Calculated properties

crystal; space group; system; functional; remark; surface electron affinity (EA) [eV]
ScSe2 (2 0 1); No. 12; Se-terminated, with Se and Sc beneath, from the bulk band edges; hybrid DFT (HSE06); -; 5.26
ordered Hg0.5Zn0.5Se (1 1 0); No. 122; 6.3 Å slab; DFT (LDA); -; 4.63
SrBi2Nb2O9 (1 0 0); No. 36; terminated by half a plane of O, with Bi beneath, from the bulk band edges; DFT (r2SCAN); -; 5.04
K4CdCl6 (01-12); No. 167; terminated by half a plane of K, with Cl beneath, from the bulk band edges; hybrid DFT (HSE06); -; 0.39
Sr14Sn3As12 (11-20); No. 146; As-terminated, with Sr beneath, from the bulk band edges; hybrid DFT (HSE06); -; 2.43
Li2ReBr6; P-31m; sheet, 2 layers; DFT (PBEsol); not the ground state; 5.44
LiPdGaF6 (10-10); No. 163; terminated by half a plane of Pd2F4, with LiGaF4 beneath, from the bulk band edges; DFT (r2SCAN); -; 5.32
Ca2MgSb2 (1 0 0); No. 36; Ca2MgSb2-terminated, with Ca2MgSb2 beneath, from the bulk band edges; hybrid DFT (HSE06); -; 3.11